1. Al2 Pd8 Te1 (space group No. 12): r2SCAN DOS at the Fermi level (SOC included) 0.43 per eV per atom
2. Bi6 O16 Ti1 V2 (space group No. 5): r2SCAN static relative permittivity 40.3
3. Mg3 Se1 Te2 (space group No. 9), T/K = 300: r2SCAN+rVV10 lattice thermal conductivity κ_L of an individual 100 nm crystallite along the a axis 4.2 W/(m·K), lattice contribution to the thermal conductivity along b within one grain of size 100 nm 3.7 W/(m·K), lattice thermal conductivity along the c axis within a single 100 nm grain 4.3 W/(m·K)
4. Ge2 Rh1 Y2 (space group No. 127): r2SCAN imaginary part of the dielectric constant due to interband transitions at 0.5 eV 22, imaginary part of the dielectric constant due to interband transitions at 0.75 eV 17, imaginary part of the dielectric constant due to interband transitions at 1 eV 17, imaginary part of the dielectric constant due to interband transitions at 1.25 eV 22, imaginary part of the dielectric constant due to interband transitions at 1.5 eV 13, imaginary part of the dielectric constant due to interband transitions at 2 eV 15
5. Ba4 O12 Re2 Sc1 (space group No. 166): r2SCAN mean Re spin magnetic moment including the spin polarization it induces 0.49 μB
6. Fe2 Np1 Si2 (space group No. 139): SCAN+rVV10 magnetization M 0.45 μB per atom
7. Bi1 Hg1 Na1 Sr1 (space group No. 216), under biaxial strain of -1.5% in the (001) plane: HSE03 theoretical energy gap 0.50 eV
8. Ag2 Hg1 S2 Se2 Sn1 (space group No. 5): r2SCAN+rVV10 C11 55.2 GPa, C12 35.0 GPa, C13 32.5 GPa, C22 47.8 GPa, C23 39.4 GPa, C33 63.7 GPa
9. Br6 K1 Sn2 Tl1 (space group No. 146): r2SCAN formation enthalpy -1.20 eV/atom
10. Ag1 As2 Ba1 Mn1 (space group No. 119): r2SCAN DOS(E_F) 0.26 per eV per atom
11. Cs1 Gd4 O8 Rb3 (space group No. 166): r2SCAN effective mass of electrons 0.55 m_e
12. L12 PdCu3, (221) facet: r2SCAN surface energy 1.71 J/m^2
13. Rb2CeW3O12 (space group R-3m): r2SCAN Rb 4p electron count per atom (filled states) 6.0, centroid of the occupied Rb 4p PDOS (E_VBM = 0) -9.38 eV, Ce 5d electron count per atom (filled states) 1.4, centroid of the occupied Ce 5d PDOS (E_VBM = 0) -2.74 eV, Ce 4f electron count per atom (filled states) 0.9, centroid of the occupied Ce 4f PDOS (E_VBM = 0) -1.25 eV
14. Al2 I8 Mg1 (space group No. 12): r2SCAN+rVV10 shifted to the HSE06 gap b-axis refractive index at 589 nm 2.02, refractive index n at 22° from [100] (λ = 589 nm) 2.08, refractive index (589 nm, 20° from c) 2.09
15. Ga12 Mg17 (space group No. 217): r2SCAN Ga-4s N(E_F) per eV per Ga atom 0.10, Ga-4p N(E_F) per eV per Ga atom 0.30
16. Al1 Li3 N2 (space group No. 206): r2SCAN convex hull distance ΔE_hull 0.0 meV/atom, cohesive energy 3.98 eV/atom, ρ 2.41 g cm⁻³; vs observed: density = 2.33 g/cm³ (antifluorite type)
17. Fm-3m Au(100) on Pnma PbBr2(100), fit 3: r2SCAN+rVV10 (remark: this method failed a lab check: work of separation) interfacial work of separation 0.494 J/m^2
18. MoCoNi2Si5 (space group Imm2), -2% biaxial strain in the (100) plane: r2SCAN mean density of states in a window of roughly ±0.2 eV centred on E_F 0.481 states/eV per atom, strain energy per atom 12.42 meV/atom, average of the two in-plane principal stresses (tension taken as positive) -7.494 GPa
19. ordered Hg0.5Cd0.5O (space group No. 12): r2SCAN electron effective mass m_e* at 19° from the (001) normal 0.25 m_e, electron effective mass along b 0.42 m_e, effective electron mass at 19° to the a direction 0.58 m_e
20. Se1 Te3 (space group No. 123): r2SCAN+rVV10 average volume per atom 29.4 Å³ per atom
21. Hg3 S2 Se1 (space group No. 156), (11-20) facet, 4.2 Å thick: r2SCAN surface energy 0.17 J/m^2
22. Pd6CuSb (space group C2/m): r2SCAN reflectivity for light of wavelength 450 nm 57 %, reflectivity for light of wavelength 550 nm 61 %, reflectivity for light of wavelength 633 nm 64 %, reflectivity for light of wavelength 650 nm 65 %
23. Fe2 O1 Rh1 (space group No. 156): r2SCAN Fe 3d electron count per atom (filled states) 6.3, centre of gravity of the occupied Fe 3d states with respect to the Fermi energy -3.66 eV, Rh 4d electron count per atom (filled states) 8.4, centre of gravity of the occupied Rh 4d states with respect to the Fermi energy -2.86 eV, O 2p electron count per atom (filled states) 5.1, centre of gravity of the occupied O 2p states with respect to the Fermi energy -5.54 eV
24. Pd3 Sc2 Zn4 (space group No. 12): r2SCAN CIELAB lightness 78, colour parameter a* 0.00, color parameter b* 4, metric chroma C*_ab 4
25. zinc-blende GaAs (space group F-43m), interstitial O: DD-RSH-CAM (remark: further charges may be stable) (0/2−) charge transition level above the VBM 1.30 eV, (0/2−) charge transition level below the CBM 0.23 eV
26. BiMnIn2S6 (space group P21/m): r2SCAN+rVV10 Pugh's ductility index (B/G) 2.02, longitudinal sound velocity v_L 3.59 km s⁻¹, transverse sound velocity 1.96 km s⁻¹, average sound velocity 2.19 km s⁻¹, Debye temperature θ_D 225 K, minimum lattice contribution to the thermal conductivity 0.50 W/(m·K)
27. Mn2Al3 (space group P4132), at 600 K: r2SCAN size of cubic forces relative to harmonic forces in per cent for classical thermal motion 22, four-phonon scattering as a percentage of all scattering of heat-carrying phonons 6, percent of lattice heat conduction due to interband phonon tunneling 20
28. amorphous SiO2/largely crystalline HfO2 with an oxide layer of 75% Tl and 25% Lu: r2SCAN (remark: a learned potential made the glass) V_th shift -0.872 V, thickness added by the inserted layer 2.619 Å, per-cation energy referenced to the corresponding crystalline oxide -0.392 eV
29. Cs3 Pm1 Pr2 S6 (space group No. 12), Cs-on-Pr antisite defect: r2SCAN+rVV10 with HSE06 band edges (remark: further charges may be stable) emission linewidth at room temperature for electron capture by the -1 charge state 0.40 eV
30. Nb1 O5 V1 (space group No. 129): TPSS strong-absorption onset (α = 10 μm⁻¹) 2.904 eV, R at 589 nm 20.45 %, n(589 nm) 2.651, extinction coefficient k at 589 nm 0.015, n(193 nm) 2.145, extinction coefficient k at 193 nm 1.086
31. ordered Mg0.5Cd0.5Te (space group No. 115): G0W0 from r2SCAN one-shot GW band gap 2.85 eV
32. As1 Au1 Ge1 (space group No. 5), Te at the As position: r2SCAN with HSE06 band edges (+/0) charge transition level above the VBM 0.45 eV, (+/0) charge transition level below the CBM 0.00 eV